YNi3Ga4 in P4/mmm by r²SCAN -> real part of the relative permittivity at 633 nm -6.5, ε″(633 nm) 15
La2AgAu3In4 in P-4m2 by r²SCAN -> real part of the relative permittivity at 633 nm -6.5, ε″(633 nm) 16
In2MgAgTe4 in Fmm2, orthorhombic by r2SCAN+rVV10 -> real part of the relative permittivity at 633 nm 8.1, ε″(633 nm) 3.0
Al3Cu2Hf2 in Cmcm, orthorhombic by r²SCAN -> real part of the relative permittivity at 633 nm 0.12, ε″(633 nm) 25
PtYbSi in Pnma, orthorhombic by r²SCAN -> real part of the relative permittivity at 633 nm -1.3, ε″(633 nm) 12
Sn3Zn6Sc2 in P-62m, hexagonal by r²SCAN -> real part of the relative permittivity at 633 nm -4.5, ε″(633 nm) 42
ZnRh4Sc2Y in R-3m, rhombohedral by r²SCAN -> real part of the relative permittivity at 633 nm -2.8, ε″(633 nm) 13
SnZn2Hf2 in Cmmm, orthorhombic by r²SCAN -> real part of the relative permittivity at 633 nm -0.30, ε″(633 nm) 24